With HSE06 hybrid DFT, we obtain for Ti2WIn in P4/mmm, tetragonal a lowest zone-centre optic mode frequency (negative when imaginary) of 120.8 cm^-1.

With r2SCAN meta-GGA, we obtain for Hf2TaN3 in Immm, orthorhombic a lowest zone-centre optic mode frequency (negative when imaginary) of 67.72 cm^-1.

With Hartree-Fock, we obtain for InAl4P5 in R3m a lowest zone-centre optic mode frequency (negative when imaginary) of 65.82 cm^-1.

With r2SCAN+D4, we obtain for RbNaMg2P2 in P4mm, tetragonal a lowest zone-centre optic mode frequency (negative when imaginary) of 85.56 cm^-1, a one-third of the trace of the high-frequency dielectric tensor of 5.665 and a directionally averaged long-wavelength refractive index of 2.380.

Calculations on TiCrRu5Ir in Amm2, orthorhombic (at p = 12 GPa) with PET-OMat-S (machine-learned potential) yield a lowest zone-centre optic mode frequency (negative when imaginary) of 108.4 cm^-1.

With DFT (PBEsol), we obtain for Hf2CoP in Amm2, orthorhombic a lowest zone-centre optic mode frequency (negative when imaginary) of 120.4 cm^-1.

Calculations on BaAlBO3F2 in P63/m, hexagonal with DFT (PBEsol) yield a lowest zone-centre optic mode frequency (negative when imaginary) of 75.11 cm^-1, a Tr(κ_L)/3 at 300 K of 2.250 W/m·K, a κ_ph ∥ c at 300 K of 1.885 W/m·K and an isotropic average of the lattice thermal conductivity tensor at 300 K in the absence of isotopic disorder of 2.279 W/m·K.

Calculations on ScInS2 in R3m, rhombohedral with PET-OMAD-S (machine-learned potential) yield a lowest zone-centre optic mode frequency (negative when imaginary) of 50.41 cm^-1.

With DFT (PBEsol), we obtain for CaMnRhP2 in I-4m2, tetragonal (uniaxial strain ∥ [100]: +1%) a lowest zone-centre optic mode frequency (negative when imaginary) of 179.2 cm^-1.

With EAM (force field), we obtain for Ti3Cu in Pm-3n, cubic a lowest zone-centre optic mode frequency (negative when imaginary) of 67.90 cm^-1.

With SevenNet-0 (machine-learned potential), we obtain for Rb2NbO3F in I4mm a lowest zone-centre optic mode frequency (negative when imaginary) of -113.5 cm^-1.

With DFT (PBEsol), we obtain for In6P3NSb2 in P3m1 a lowest zone-centre optic mode frequency (negative when imaginary) of 23.33 cm^-1.